DFT results

We ran SG4 on Bi5As3Te6 [Pm, No. 6] and found that its cell volume V (14 atoms) is 421.8 Å³. We ran vdW-DF-C09 on WReS2Se2 [P3m1] and found that its cell volume V is 111.5 Å³ and its number of formula units Z is 1. We ran r2SCAN+D3(BJ) on InAl7N5AsP2 [Pm, No. 6] and found that its cell volume V (Z = 1) is 229.4 Å³. We ran LDA on Ca2MnI6 [P-31m] and found that its cell volume V is 311.8 Å³ and its number of formula units Z is 1. When GaAl2P2Sb [P3m1, No. 156] is calculated with PBEsol, the cell volume V (Z = 1) is 138.6 Å³. We ran HSE06 on Lu2WO6 [Aea2, No. 41] and found that its cell volume V is 457.6 Å³ and its number of formula units Z is 4. When LiSnAs [R-3m] is calculated with PBEsol, the cell volume V (hexagonal axes, Z = 6) is 391.5 Å³ and the volume per atom is 21.75 Å³. We ran r2SCAN on NiPd5Au4 [P4/mmm, No. 123] and found that its cell volume V (10 atoms) is 155.2 Å³ and its volume per atom is 15.52 Å³. When layered LiCoO2 is calculated with r2SCAN+U, at 300 K with vibrations, the cell volume V (hexagonal axes, 12 atoms) is 97.20 Å³. We ran r2SCAN on KInSe [Cmcm, No. 63] (remark: doubtful) and found that its cell volume V is 349.3 Å³, its number of formula units Z is 4 and its volume per atom is 29.11 Å³. We ran PBEsol on Ga2Te3 [R-3m, No. 166] and found that its cell volume V (hexagonal axes, 15 atoms) is 383.2 Å³ and its volume per atom is 25.55 Å³. We ran PET-OMat-S (machine-learned potential) on Ti3Co3Si2Ge [P-6, No. 174] and found that its cell volume V is 118.9 Å³ and its number of atoms in the cell is 9. When Cs2ZnSi [Cmcm, No. 63] is calculated with r2SCAN, the cell volume V (Z = 4) is 609.4 Å³. We ran PET-OMat-S (machine-learned potential) on SrHfZn6Ge3 [P-6, No. 174] and found that its cell volume V is 203.0 Å³ and its number of atoms in the cell is 11. When Bi4Ti3O12 [C2/m, No. 12] is calculated with PET-OMat-S (machine-learned potential), the cell volume V is 510.0 Å³ and the number of atoms in the cell is 38. We ran r2SCAN on Ta4SiB [P4/mcc, No. 124] and found that its cell volume V is 177.2 Å³ and its number of atoms in the cell is 12.